Computed values

Calculations on Cr3Sb5O16 in C2/c with r²SCAN+U yield a cell volume (96 atoms) of 1086 Å³.